Simulation summary

Compound	Symmetry	System	observed	Functional	Remark	Result
GdNiAl₄Ge₂	No. 166	-	-	r²SCAN	-	average Gd Bader charge 1.56 e; average Ni Bader charge -3.76 e; average Al Bader charge 1.70 e; average Ge Bader charge -2.31 e
Ca₅Zr₃F₂₂	No. 18	300 K	-	r²SCAN	-	third-order force as a percentage of the second-order force for classical thermal displacements 16; % of heat-carrying phonon scattering from 4ph processes 16; off-diagonal contribution to lattice thermal conductivity in percent 58
Yb4Ge3Si	Pmm2	-	-	r²SCAN	-	atomic volume 22.7 A^3/atom
ScMgPt	No. 62	-	-	r²SCAN	-	unscreened Drude plasma energy 3.68 eV; smallest eigenvalue of the unscreened plasma frequency tensor 2.89 eV; lowest plasmon energy ħω_pl 11.58 eV; plasmonic figure of merit −ε′/ε″ at 633 nm 0.45; solar absorptance of an opaque sample 38 %; light transmittance τv of a 10 nm layer 29 %
Cr (110) on a MoO₃ (100) (molybdite type) substrate	-	-	-	r2SCAN+rVV10	this method failed its lab check	W_sep 2.68 J/m²; adhesion energy Wad (capped at twice the metal's surface energy) 2.68 J/m²; Young contact angle θY 98 deg
ZrTaC	No. 59	-	-	r²SCAN	-	modulus of elasticity in shear 90.6 GPa; Young modulus 232 GPa; lateral contraction ratio ν 0.28; mass per unit volume 10.1 g/cm³; hydrostatic bulk modulus 167 GPa; elastic anisotropy (universal index) 0.91
Sc5In	Cmmm	-	-	r²SCAN	-	bulk modulus 62 GPa
Hf₂Ti₂CN₃	No. 47	-	-	rev-vdW-DF2	-	computed Eg 0.00 eV
double perovskite Ca₂FeReO₆	-	-	saturation moment per atom 0.24 μB (double perovskite)	r²SCAN	-	saturation magnetization 0.31 T; spin polarization at the Fermi level -100 %
GaAl3As4	P-43m	(210) surface, ending in half a plane of Al over half a plane of As, Al (out of GaAl) and 2 As, from the bulk band edges	-	HSE06	-	surface EA 3.70 eV
KAg₂IrF₈	No. 10	-	-	r²SCAN	-	mean Bader basin volume V_Bader of K 18.1 Å³; mean Bader basin volume V_Bader of Ag 18.5 Å³; mean Bader basin volume V_Bader of Ir 12.1 Å³; mean Bader basin volume V_Bader of F 13.7 Å³
Sr₂ScIrO₆	No. 12	(20-1)-oriented surface, a half-occupied layer of Sc termination above 2 O	-	r²SCAN	-	work function φ 2.28 eV
CdZn₂Cl₆	No. 15	-	-	r2SCAN+rVV10	-	energy offset between the first and second valence bands 0.00 eV
ordered Cd₀.₅Zn₀.₅Te	No. 156	electrons in the conduction band	-	r2SCAN + spin-orbit coupling	-	S at carrier concentration 1e+18 cm⁻³ and T = 600 K -306 uV/K; S at carrier concentration 1e+19 cm⁻³ and T = 600 K -134 uV/K; S at carrier concentration 1e+20 cm⁻³ and T = 600 K -49 uV/K
Tb6IrBr10	P-1	-	-	r2SCAN+rVV10	-	5d-projected electron count per Tb site in the occupied bands 1.9; barycentre of the filled part of the Tb 5d band referenced to the valence band edge Ev -3.41 eV; 5d-projected electron count per Ir site in the occupied bands 7.8; barycentre of the filled part of the Ir 5d band referenced to the valence band edge Ev -3.15 eV; 4p-projected electron count per Br site in the occupied bands 5.4; barycentre of the filled part of the Br 4p band referenced to the valence band edge Ev -5.18 eV
TaW₂C₂	No. 166	-	-	r²SCAN	-	E_form -0.23 eV/atom
Heusler Cu₂TiIn	-	(110)-oriented surface	-	r²SCAN	-	work function φ 4.70 eV
Y₂Ni₄AlSi₃	No. 115	-	-	r²SCAN	-	elastic constant C11 245 GPa; elastic constant C12 69.1 GPa; elastic constant C13 113 GPa; elastic constant C33 213 GPa; elastic constant C44 85.1 GPa; elastic constant C66 57.8 GPa
BaGaAsO	No. 186	-	-	r2SCAN + spin-orbit coupling	-	undoped electrical conductivity over relaxation time at 600 K 3.3e-05 ×10¹⁸ per Ω m s; undoped electrical conductivity over relaxation time at 900 K 0.0038 ×10¹⁸ per Ω m s
Si₀.₅Sr₀.₂₈Al₀.₂₂O₁.₁₁N₀.₃₃ glass	-	-	-	r2SCAN+rVV10	a learned potential made the glass	mass density ρm 3.268 g/cm³; Young modulus 85.071 GPa; average cation coordination number 4.831; average distance between bonded atoms 2.079 Å; per-atom formation energy -2.695 eV/atom
β-Y₂NCl₃	-	-	-	r²SCAN	-	rms displacement of Y along the a axis at 298 K 0.108 Å; rms displacement of Y along the b axis at 298 K 0.081 Å; √⟨u_c²⟩ of Y at 298 K 0.100 Å; rms displacement of N along the a axis at 298 K 0.110 Å; rms displacement of N along the b axis at 298 K 0.087 Å; √⟨u_c²⟩ of N at 298 K 0.101 Å
ordered Zn₀.₈Hg₀.₂Se₀.₂Te₀.₈	No. 1	(001) plane strained biaxially by +2.4%, remaining dimensions unchanged	-	Stillinger-Weber (force field)	-	strain energy 12.24 meV atom⁻¹; average in-plane stress (tensile positive) 2.791 GPa
chromium(III) arsenate	No. 65	-	-	r2SCAN+U	-	magnitude of the As quadrupole coupling constant 60.0 MHz; highest pure quadrupole resonance frequency of arsenic 31.1 MHz
Ba₃LaRuIrO₉	No. 186	-	-	r2SCAN shifted to the HSE06 gap	-	computed E_onset − Eg 0.10 eV; direct absorption onset at α = 10 μm⁻¹ 1.60 eV; absorption coefficient at 589 nm from direct transitions 4.9 per μm; ideal solar conversion efficiency of a 0.5 micron thick PV cell without phonon-assisted absorption 28.8 %
YSc₅N₆	No. 12	-	-	r²SCAN	-	elastic constant C46 -10.8 GPa
Sc3GaN2	P63/mmc	-	-	isotropic Eliashberg theory in r2SCAN	-	superconducting critical temperature Tc (isotropic Migdal–Eliashberg, r2SCAN, with any spin–orbit coupling correction) 5.4 K
tetragonal lanthanum oxyfluoride	-	p-type carriers	-	HSE06 + spin-orbit coupling	-	maximum power factor divided by relaxation time at 300 K 36 ×10¹⁰ W/(m K² s); maximum power factor divided by relaxation time at 600 K 56 ×10¹⁰ W/(m K² s); maximum power factor divided by relaxation time at 900 K 61 ×10¹⁰ W/(m K² s)
ZrTi5S8	Cmmm	-	-	MACE-MPA-0 (machine-learned potential)	-	E_form -1.37 eV/atom
V2TiSiC4	P3m1	-	-	HSE06	-	frequency of the lowest Γ-point optical mode (negative values denote imaginary frequencies) 108.8 cm-1
BiRhTe	No. 31	-	-	r²SCAN	-	spectral reflectance R(λ) at 450 nm 54 %; spectral reflectance R(λ) at 550 nm 53 %; spectral reflectance R(λ) at 633 nm 55 %; spectral reflectance R(λ) at 650 nm 55 %
Al₂S₂Te	No. 109	-	-	MS1	-	electron effective mass m* 0.55 mₑ
ThPa3NbV4Si3O28	P1	-	-	r²SCAN	-	mass per unit volume 3.82 g/cm³; energy relative to the most stable decomposition products 48 meV atom⁻¹; energy of cohesion 6.69 eV/atom